{"compound": "Ir5ZnGa4", "space_group": "P4/mmm", "method": "DFT (r2SCAN)", "density of states at the Fermi energy including spin-orbit interaction [per eV per atom]": 0.14}
{"compound": "La2Bi2TeSe", "space_group": "P4mm", "method": "r2SCAN+rVV10", "density of states at the Fermi energy including spin-orbit interaction [per eV per atom]": 0.11}
{"compound": "Ir2ZnB2", "space_group": "I4/mmm", "method": "DFT (r2SCAN)", "density of states at the Fermi energy including spin-orbit interaction [per eV per atom]": 0.12, "cohesive energy per atom with spin-orbit coupling (SOC) [eV per atom]": 5.66}
{"compound": "Hf4Ir2In5", "space_group": "P2/m", "method": "DFT (r2SCAN)", "density of states at the Fermi energy including spin-orbit interaction [per eV per atom]": 0.36}
{"compound": "Ta2Ni7", "space_group": "C2/m", "method": "DFT (r2SCAN)", "density of states at the Fermi energy including spin-orbit interaction [per eV per atom]": 0.61, "cohesive energy per atom with spin-orbit coupling (SOC) [eV per atom]": 5.51}
{"compound": "Ti2TaSi6", "space_group": "C222", "method": "DFT (r2SCAN)", "density of states at the Fermi energy including spin-orbit interaction [per eV per atom]": 0.27, "cohesive energy per atom with spin-orbit coupling (SOC) [eV per atom]": 5.48}
{"compound": "Pd5Ag2Te", "space_group": "I4mm", "method": "DFT (r2SCAN)", "density of states at the Fermi energy including spin-orbit interaction [per eV per atom]": 0.38}
{"compound": "Mn6CoPt", "space_group": "P4/mmm", "method": "DFT (r2SCAN)", "density of states at the Fermi energy including spin-orbit interaction [per eV per atom]": 0.36, "cohesive energy per atom with spin-orbit coupling (SOC) [eV per atom]": 3.89}
{"compound": "Re3Pd", "space_group": "P63/mmc", "method": "DFT (r2SCAN)", "density of states at the Fermi energy including spin-orbit interaction [per eV per atom]": 0.37}
{"compound": "HfVB2", "space_group": "Amm2", "method": "DFT (r2SCAN)", "density of states at the Fermi energy including spin-orbit interaction [per eV per atom]": 0.36, "cohesive energy per atom with spin-orbit coupling (SOC) [eV per atom]": 6.53}
{"compound": "Ta5Mn4Fe", "space_group": "P4/mmm", "method": "DFT (r2SCAN)", "density of states at the Fermi energy including spin-orbit interaction [per eV per atom]": 0.43, "cohesive energy per atom with spin-orbit coupling (SOC) [eV per atom]": 5.63}
{"compound": "FeSb2", "space_group": "Pnnm", "method": "DFT (r2SCAN)", "density of states at the Fermi energy including spin-orbit interaction [per eV per atom]": 0.18}